Formula & Symmetry & Method & Result \\
\hline
Y$_{2}$Ru$_{3}$Ga intermetallic & P6$_{3}$/mmc & DFT-r2SCAN & zz component of the Y electric-field-gradient tensor in its principal axis system -0.95 ×10²¹ V/m²; quadrupole asymmetry parameter for yttrium 0.00; zz component of the Ru electric-field-gradient tensor in its principal axis system -6.00 ×10²¹ V/m²; quadrupole asymmetry parameter for ruthenium 0.70; Ru quadrupolar coupling constant C$_{Q}$ (absolute value) 66.7 MHz; highest Ru NQR frequency 18.5 MHz \\
AgAu$_{4}$In intermetallic & C2/m & DFT-r2SCAN & zz component of the Ag electric-field-gradient tensor in its principal axis system 3.26 ×10²¹ V/m²; quadrupole asymmetry parameter for silver 0.27; zz component of the In electric-field-gradient tensor in its principal axis system -0.87 ×10²¹ V/m²; In quadrupolar coupling constant C$_{Q}$ (absolute value) 16.3 MHz; highest In NQR frequency 2.71 MHz \\
titanium tantalum boride TiTa$_{2}$B$_{6}$ & P6/mmm & DFT-r2SCAN & zz component of the Ti electric-field-gradient tensor in its principal axis system 1.52 ×10²¹ V/m²; quadrupole asymmetry parameter for titanium 0.00; Ti quadrupolar coupling constant C$_{Q}$ (absolute value) 9.08 MHz; highest Ti NQR frequency 1.95 MHz; zz component of the Ta electric-field-gradient tensor in its principal axis system 10.2 ×10²¹ V/m²; quadrupole asymmetry parameter for tantalum 0.00 \\
Cs3KCa2F9 & P-3m1 & DFT-r2SCAN & zz component of the K electric-field-gradient tensor in its principal axis system -0.51 ×10²¹ V/m²; quadrupole asymmetry parameter for potassium 0.00; K quadrupolar coupling constant C$_{Q}$ (absolute value) 0.741 MHz; highest K NQR frequency 0.370 MHz; zz component of the Ca electric-field-gradient tensor in its principal axis system -0.09 ×10²¹ V/m²; quadrupole asymmetry parameter for calcium 0.00 \\
ScMgAu$_{4}$Al$_{2}$ intermetallic & R$\bar{3}$m & DFT-r2SCAN & zz component of the Sc electric-field-gradient tensor in its principal axis system -0.44 ×10²¹ V/m²; quadrupole asymmetry parameter for scandium 0.00; Sc quadrupolar coupling constant C$_{Q}$ (absolute value) 2.36 MHz; highest Sc NQR frequency 0.506 MHz; zz component of the Mg electric-field-gradient tensor in its principal axis system 0.05 ×10²¹ V/m²; quadrupole asymmetry parameter for magnesium 0.00 \\
ordered Cd$_{0.5}$Zn$_{0.5}$S & Pna2$_{1}$ & DFT-r2SCAN & zz component of the Cd electric-field-gradient tensor in its principal axis system -0.92 ×10²¹ V/m²; quadrupole asymmetry parameter for cadmium 0.97; zz component of the Zn electric-field-gradient tensor in its principal axis system 0.31 ×10²¹ V/m²; quadrupole asymmetry parameter for zinc 0.37; Zn quadrupolar coupling constant C$_{Q}$ (absolute value) 0.926 MHz; highest Zn NQR frequency 0.271 MHz \\
rubidium barium cadmium selenide Rb$_{2}$BaCd$_{2}$Se$_{4}$ & C2/m & r²SCAN+rVV10 & zz component of the Rb electric-field-gradient tensor in its principal axis system 0.43 ×10²¹ V/m²; quadrupole asymmetry parameter for rubidium 0.64; Rb quadrupolar coupling constant C$_{Q}$ (absolute value) 1.38 MHz; highest Rb NQR frequency 0.736 MHz; zz component of the Ba electric-field-gradient tensor in its principal axis system 11.3 ×10²¹ V/m²; quadrupole asymmetry parameter for barium 0.12 \\
Mg3ZrPt4 & Pmma & DFT-r2SCAN & zz component of the Zr electric-field-gradient tensor in its principal axis system -3.75 ×10²¹ V/m²; quadrupole asymmetry parameter for zirconium 0.29; Zr quadrupolar coupling constant C$_{Q}$ (absolute value) 16.0 MHz; highest Zr NQR frequency 4.71 MHz \\
InAs2Se6 & C2/c & r²SCAN+rVV10 & zz component of the In electric-field-gradient tensor in its principal axis system 5.58 ×10²¹ V/m²; quadrupole asymmetry parameter for indium 0.47; In quadrupolar coupling constant C$_{Q}$ (absolute value) 104 MHz; highest In NQR frequency 17.0 MHz; zz component of the As electric-field-gradient tensor in its principal axis system -14.6 ×10²¹ V/m²; quadrupole asymmetry parameter for arsenic 0.93 \\
CaIrIn$_{4}$ intermetallic & Pmma & DFT-r2SCAN & zz component of the Ca electric-field-gradient tensor in its principal axis system -2.76 ×10²¹ V/m²; quadrupole asymmetry parameter for calcium 0.64; Ca quadrupolar coupling constant C$_{Q}$ (absolute value) 2.72 MHz; highest Ca NQR frequency 0.557 MHz \\
sodium cerium plutonium sulfide Na$_{3}$CePu$_{3}$S$_{8}$ & R$\bar{3}$m & r²SCAN+rVV10 & zz component of the Na electric-field-gradient tensor in its principal axis system -0.069 ×10²¹ V/m²; quadrupole asymmetry parameter for sodium 0.10; Na quadrupolar coupling constant C$_{Q}$ (absolute value) 0.173 MHz; highest Na NQR frequency 0.087 MHz \\
C$_{8}$H$_{13}$BaCoNO$_{10}$ & P$\bar{1}$ & r²SCAN+U+rVV10 & zz component of the Ba electric-field-gradient tensor in its principal axis system 6.81 ×10²¹ V/m²; quadrupole asymmetry parameter for barium 0.37; Ba quadrupolar coupling constant C$_{Q}$ (absolute value) 38.9 MHz; highest Ba NQR frequency 19.9 MHz; zz component of the Co electric-field-gradient tensor in its principal axis system -7.60 ×10²¹ V/m²; quadrupole asymmetry parameter for cobalt 0.13 \\
C$_{14}$H$_{26}$MgO$_{20}$S$_{2}$ & P$\bar{1}$ & r²SCAN+rVV10 & zz component of the Mg electric-field-gradient tensor in its principal axis system 0.26 ×10²¹ V/m²; quadrupole asymmetry parameter for magnesium 0.71; Mg quadrupolar coupling constant C$_{Q}$ (absolute value) 1.23 MHz; highest Mg NQR frequency 0.340 MHz; zz component of the S electric-field-gradient tensor in its principal axis system -2.15 ×10²¹ V/m²; quadrupole asymmetry parameter for sulfur 0.68 \\
magnesium antimonide Mg$_{15}$Sb & P$\bar{6}$m2 & DFT-r2SCAN & zz component of the Sb electric-field-gradient tensor in its principal axis system 5.80 ×10²¹ V/m²; quadrupole asymmetry parameter for antimony 0.00; Sb quadrupolar coupling constant C$_{Q}$ (absolute value) 76.2 MHz; highest Sb NQR frequency 22.8 MHz \\
titanium indium antimonide Ti$_{6}$InSb$_{2}$ & P$\bar{6}$2m & DFT-r2SCAN & zz component of the In electric-field-gradient tensor in its principal axis system -4.90 ×10²¹ V/m²; quadrupole asymmetry parameter for indium 0.00; In quadrupolar coupling constant C$_{Q}$ (absolute value) 91.5 MHz; highest In NQR frequency 15.3 MHz; zz component of the Sb electric-field-gradient tensor in its principal axis system 8.04 ×10²¹ V/m²; quadrupole asymmetry parameter for antimony 0.00 \\
calcium chromium niobium nitride CaCrNb$_{2}$N$_{4}$ & Cmcm & DFT-r2SCAN & zz component of the Ca electric-field-gradient tensor in its principal axis system 2.51 ×10²¹ V/m²; quadrupole asymmetry parameter for calcium 0.49; Ca quadrupolar coupling constant C$_{Q}$ (absolute value) 2.47 MHz; highest Ca NQR frequency 0.517 MHz; zz component of the Cr electric-field-gradient tensor in its principal axis system 1.97 ×10²¹ V/m²; quadrupole asymmetry parameter for chromium 0.45 \\
Y$_{4}$ZrRh$_{5}$ intermetallic & P4/mmm & DFT-r2SCAN & zz component of the Zr electric-field-gradient tensor in its principal axis system 2.50 ×10²¹ V/m²; quadrupole asymmetry parameter for zirconium 0.00; Zr quadrupolar coupling constant C$_{Q}$ (absolute value) 10.7 MHz; highest Zr NQR frequency 3.20 MHz \\
TaNb2Mn9 & R-3m & DFT-r2SCAN & zz component of the Ta electric-field-gradient tensor in its principal axis system -12.7 ×10²¹ V/m²; quadrupole asymmetry parameter for tantalum 0.23; Ta quadrupolar coupling constant C$_{Q}$ (absolute value) 972 MHz; highest Ta NQR frequency 207 MHz; zz component of the Nb electric-field-gradient tensor in its principal axis system -1.74 ×10²¹ V/m²; quadrupole asymmetry parameter for niobium 0.82 \\
calcium iron phosphide CaFe$_{5}$P$_{3}$ & Cmcm & DFT-r2SCAN & zz component of the Ca electric-field-gradient tensor in its principal axis system 0.76 ×10²¹ V/m²; quadrupole asymmetry parameter for calcium 0.89; Ca quadrupolar coupling constant C$_{Q}$ (absolute value) 0.755 MHz; highest Ca NQR frequency 0.148 MHz \\
Mo$_{2}$WTe$_{4}$Se$_{2}$ & P3m1 & r²SCAN+rVV10 & zz component of the W electric-field-gradient tensor in its principal axis system -16.3 ×10²¹ V/m²; quadrupole asymmetry parameter for tungsten 0.00 \\
Ra2AmSbO6 & R-3m & DFT-r2SCAN & zz component of the Ra electric-field-gradient tensor in its principal axis system -0.58 ×10²¹ V/m²; quadrupole asymmetry parameter for radium 0.00; zz component of the Sb electric-field-gradient tensor in its principal axis system -0.32 ×10²¹ V/m²; quadrupole asymmetry parameter for antimony 0.00; Sb quadrupolar coupling constant C$_{Q}$ (absolute value) 4.22 MHz; highest Sb NQR frequency 1.26 MHz \\
Sr2Ti2SbAsOF2 & I4mm & DFT-r2SCAN & zz component of the Ti electric-field-gradient tensor in its principal axis system 6.17 ×10²¹ V/m²; quadrupole asymmetry parameter for titanium 0.09; Ti quadrupolar coupling constant C$_{Q}$ (absolute value) 36.8 MHz; highest Ti NQR frequency 7.88 MHz; zz component of the Sb electric-field-gradient tensor in its principal axis system -9.72 ×10²¹ V/m²; quadrupole asymmetry parameter for antimony 0.01 \\
Y3O3Te & R-3 & DFT-r2SCAN & zz component of the Y electric-field-gradient tensor in its principal axis system 2.72 ×10²¹ V/m²; quadrupole asymmetry parameter for yttrium 0.66; zz component of the O electric-field-gradient tensor in its principal axis system -1.76 ×10²¹ V/m²; quadrupole asymmetry parameter for oxygen 0.33; O quadrupolar coupling constant C$_{Q}$ (absolute value) 1.09 MHz; highest O NQR frequency 0.320 MHz \\
NbNi$_{5}$Ga$_{4}$ intermetallic & P4/mmm & DFT-r2SCAN & zz component of the Nb electric-field-gradient tensor in its principal axis system -0.28 ×10²¹ V/m²; quadrupole asymmetry parameter for niobium 0.00; Nb quadrupolar coupling constant C$_{Q}$ (absolute value) 2.14 MHz; highest Nb NQR frequency 0.356 MHz \\